DFT results

Q: What does r2SCAN+rVV10 give for Bi$_{31}$MoAs$_{16}$S$_{32}$ (Pm, no. 6)?
A: The unit cell volume (80 atoms) is 2040 Å³.

Q: What does PBEsol give for MgTiBr6 (R-3)?
A: The unit cell volume (hexagonal axes, 24 atoms) is 630.0 Å³.